{"formula": "Cs2Se4W", "sg": "No. 62", "xc": "r2SCAN+rVV10", "hole mass (along b) [m_e]": 0.88, "hole mass (along c) [m_e]": 1.7, "hole mass (along a) [m_e]": 7.4}
{"formula": "C8H15N5O8", "sg": "No. 2", "xc": "r2SCAN+rVV10", "hole mass (at 7° from a) [m_e]": 16, "hole mass (at 6° from the normal to the ab plane) [m_e]": 49}
{"formula": "ScAlTe3", "sg": "Ama2", "xc": "r2SCAN+rVV10", "hole mass (along a) [m_e]": 0.16, "hole mass (along c) [m_e]": 0.77, "hole mass (along b) [m_e]": 2.6}
{"formula": "C16H24N6O22", "sg": "No. 2", "xc": "r2SCAN+rVV10", "hole mass (at 10° from the normal to the ab plane) [m_e]": 4.5, "hole mass (at 9° from b) [m_e]": 20, "hole mass (at 13° from the normal to the bc plane) [m_e]": 36}
{"formula": "AuBr3Cs4", "sg": "No. 65", "xc": "r2SCAN+rVV10", "hole mass (along c) [m_e]": 2.4, "hole mass (along b) [m_e]": 6.9, "hole mass (along a) [m_e]": 18}
{"formula": "I4PbRa", "sg": "No. 12", "xc": "r2SCAN+rVV10", "hole mass (along b) [m_e]": 1.2, "hole mass (at 11° from a) [m_e]": 1.3, "hole mass (at 11° from the normal to the ab plane) [m_e]": 4.3}
{"formula": "Fe3H6O14RbSe2", "sg": "No. 166", "xc": "r2SCAN+U", "hole mass (in the ab plane) [m_e]": 0.99, "hole mass (along c) [m_e]": 30}
{"formula": "FeH6LiNa3", "sg": "No. 166", "xc": "r²SCAN", "hole mass (in the ab plane) [m_e]": 14, "hole mass (along c) [m_e]": 23}
{"formula": "LaO2Rb", "sg": "No. 166", "xc": "r²SCAN", "hole mass (in the ab plane) [m_e]": 1.9, "hole mass (along c) [m_e]": 3.1}
{"formula": "F11RbTc2", "sg": "No. 72", "xc": "r²SCAN", "hole mass (along a) [m_e]": 35}
{"formula": "Li2O11P2V2", "sg": "No. 18", "xc": "r²SCAN", "hole mass (along b) [m_e]": 8.1, "hole mass (along a) [m_e]": 15, "hole mass (along c) [m_e]": 32}
{"formula": "Ca3Be2(HPO4)2(PO4)2·4H2O", "sg": "No. 2", "xc": "r²SCAN", "hole mass (at 23° from [011]) [m_e]": 15, "hole mass (at 9° from [1−10]) [m_e]": 26, "hole mass (at 13° from [11−1]) [m_e]": 38}